{"formula": "amorphous Si67Zn27Sr6 oxide", "xc": "r2SCAN with HSE06's shift", "remark": "a learned potential made the glass", "computed Tauc gap [eV]": 4.957, "n(633 nm)": 1.584}
{"formula": "ordered Hg₀.₅Cd₀.₅Te", "sg": "No. 62", "xc": "HSE06+D3", "HSE06 bulk modulus [GPa]": 31, "HSE06 shear modulus G [GPa]": 13, "Young's modulus calculated with HSE06 [GPa]": 34, "average elastic wave velocity v_m [km/s]": 1.47, "minimum single-crystal shear modulus G_min [GPa]": 6.7}
{"formula": "WZnO₃F₂", "sg": "No. 63", "case": "lithium dopant on a zinc site", "xc": "r2SCAN with HSE06 band edges", "remark": "further charges may be stable", "300 K emission peak width (FWHM) for capture of a CBM electron by the 0 charge state [eV]": 0.83}
{"formula": "ScZrV2Sb2", "sg": "I4mm", "xc": "DFT (r2SCAN)", "per-atom electron population of the occupied Sb(5s) states": 1.5, "antimony 5s band centre (filled states only, Fermi level at zero) [eV]": -10.58, "per-atom electron population of the occupied Sb(5p) states": 3.8, "antimony 5p band centre (filled states only, Fermi level at zero) [eV]": -3.93}